Compound	Space group	Functional	Result
Al2 Bi5 Ga3	#119	PBEsol	unit cell volume 637.6 Å³; number of formula units Z 2; volume per atom 31.88 Å³
Al1 Cu1 Te2	#122	PET-OMAD-S (machine-learned potential)	unit cell volume 431.6 Å³; number of formula units Z 4
Fe2 Mo3 O8	#186	vdW-DF3-opt2	unit cell volume (Z = 2) 284.7 Å³; volume per atom 10.95 Å³
Al5 As2 Sb3	#44	PBEsol	unit cell volume 531.8 Å³; number of atoms in the cell 20
HfTiSi2	Cmmm	LAK	unit cell volume (8 atoms) 131.2 Å³
Zr3C2H	#164	r²SCAN	unit cell volume (6 atoms) 77.88 Å³; volume per atom 12.98 Å³
F6 Ge1 Sr1	#225	PBEsol	unit cell volume (Z = 4) 595.9 Å³
S	Cmme	HSE06+D3	unit cell volume 208.2 Å³; number of atoms in the cell 8
Ba2CaCoCr2F14	C2/c	r2SCAN+U	unit cell volume (80 atoms) 1079 Å³
L12 Cu3Ag	Pm-3m	HSE06	unit cell volume 53.93 Å³; number of atoms in the cell 4
Ba1 S1 Te1	#11	r2SCAN+D3(BJ)	unit cell volume 199.1 Å³; number of atoms in the cell 6
N6 Nb1 Ti4 W1	#8	r²SCAN	unit cell volume 235.7 Å³; number of atoms in the cell 24